Calculated properties

Formula	Symmetry	Case	Theory	Remark	Result
MnKP	P4/nmm	-	r2SCAN	-	Mn–P nearest-neighbor distance 2.50 Å; K–P nearest-neighbor distance 3.28 Å
rhombohedral RbYS$_{2}$(0001) deposited on monoclinic Zn$_{3}$Mo$_{2}$O$_{9}$(001)	-	-	r2SCAN+rVV10	-	separation work 0.301 J m-2; smallest cross-interface atomic separation 2.99 Å; interface dipole barrier -3.28 eV
Al$_{2}$Ti$_{5}$C$_{3}$ MAX phase	-	-	r2SCAN	-	electron-phonon resistivity at 300 K 16.0 micro-ohm cm
InAu$_{3}$	Pm$\bar{3}$m	-	SG4	-	lowest zone-center optical phonon frequency (negative if imaginary) 59.20 1/cm
Y4Zr3O12	P1	-	r2SCAN	without LO-TO splitting	ω$_{max}$(Γ) 712 1/cm
IrY$_{5}$S$_{4}$	I4/mmm	-	r2SCAN	-	400–700 nm absorption cross section per volume of a sphere in water in the small-particle limit 28 μm²/μm³; 700–1350 nm absorption cross section per volume of a sphere in water in the small-particle limit 13 μm²/μm³
CaRhF5	C2/c	electrons	HSE06 + spin-orbit coupling	-	peak relaxation-time-normalized power factor at 300 K 26 ×10¹⁰ W/(m K² s); peak relaxation-time-normalized power factor at 600 K 45 ×10¹⁰ W/(m K² s); peak relaxation-time-normalized power factor at 900 K 57 ×10¹⁰ W/(m K² s)
Ni(001) in contact with Sc$_{2}$Si$_{2}$O$_{7}$(110)	-	-	r2SCAN+rVV10	-	interfacial distance 1.72 Å
Fm-3m RbBr(100) on Pnma MoO3(100)	-	-	r2SCAN+rVV10	-	separation work 0.151 J m-2; smallest cross-interface atomic separation 3.01 Å; interface dipole barrier -0.576 eV
MgCrVP$_{2}$O$_{8}$F$_{2}$	P$\bar{1}$	-	r2SCAN+U	-	elastic modulus c$_{24}$ 6.1 GPa; elastic modulus c$_{25}$ -24.4 GPa; elastic modulus c$_{26}$ -22.9 GPa; elastic modulus c$_{34}$ 1.3 GPa; elastic modulus c$_{35}$ -0.8 GPa; elastic modulus c$_{36}$ -4.3 GPa
Al$_{2}$PtNiCo$_{3}$Ti$_{3}$	Cm	-	r2SCAN	-	magnetization M 0.47 Bohr magnetons per atom
Ba3In2As4	C2/c	at 300 K	r2SCAN+rVV10	-	median MFP of heat-carrying phonons 36 nm; median velocity of the phonons responsible for heat conduction 1.9 km s⁻¹; median τ$_{ph}$ (heat carriers) 17 ps
SnZnCu$_{2}$TeSe$_{3}$	Cm	-	HSE06	-	computed bandgap energy 0.53 eV
BaIn2O4	P21/c	interstitial H	DD-RSH-CAM	-	(+/0) defect level above the top of the valence band 3.90 eV; (+/0) defect level below the bottom of the conduction band 0.00 eV
Gd2TcGa6	Fm-3m	155Gd Mössbauer spectrum	r2SCAN	-	δ(Gd) relative to the SmPd$_{3}$ source 0.65 mm/s; eQV_zz(Gd) 0.00 mm/s
Ga$_{3}$Zr$_{4}$Sc$_{2}$N$_{3}$	C2/c	-	r2SCAN	-	density of states at the Fermi level 0.25 per eV per atom